Computed values

compound, symmetry, theory, result
NH4VBr3, P63, r2SCAN+U+rVV10, unit cell volume 297.9 Å³; number of formula units Z 2
GeBiTe3, R-3, r2SCAN+D3(BJ), unit-cell volume (hexagonal axes) 1018 Å³; number of formula units Z 6; volume per atom 33.94 Å³
KCuSe, P63/mmc, DFT (r2SCAN), cell volume 144.5 Å³; number of formula units Z 2; volume per atom 24.08 Å³
Cs2SiF6, Fm-3m, PBE+D3, unit cell volume 700.4 Å³; number of formula units Z 4
In2Si2O7, P21/c, hybrid DFT (HSE06), cell volume V (Z = 2) 261.4 Å³
GaBr2I, C2/m, PET-OMat-S+D3(BJ) (machine-learned potential), unit cell volume (Z = 4) 598.5 Å³
hcp Ga, P63/mmc, r2SCAN+D3(BJ), conventional cell volume 35.00 Å³; number of atoms in the cell 2
Ta6PdGa, Pm-3, PET-OMat-S (machine-learned potential), conventional cell volume 139.5 Å³; number of atoms in the cell 8
pyrite-type MgO2, -, hybrid DFT (HSE06), volume of the unit cell (12 atoms) 112.9 Å³
Pd8AgAu, P2/m, SevenNet-0 (machine-learned potential), cell volume V (10 atoms) 159.4 Å³; volume per atom 15.94 Å³
ordered W0.5Mo0.5Si, P-6m2, PET-OMAD-S (machine-learned potential), volume of the unit cell (4 atoms) 58.06 Å³
Y2Ag2Ga3, Cmcm, DFT (r2SCAN), cell volume 573.7 Å³; number of formula units Z 4
CsCl-type MgAu, -, PET-OMAD-S (machine-learned potential), unit-cell volume (Z = 1) 34.46 Å³; volume per atom 17.23 Å³
cubic antiperovskite Na3OI, -, DFT (r2SCAN), unit cell volume 101.6 Å³; number of atoms in the cell 5; volume per atom 20.33 Å³
ScIn2B2N5, R3m, DFT-PBEsol, "unit cell volume (hexagonal axes, 30 atoms) 338.1 Å³; volume per atom 11.27 Å³"
Pb2CdSSe2, I4mm, hybrid DFT (HSE06), volume of the unit cell (12 atoms) 319.0 Å³; volume per atom 26.59 Å³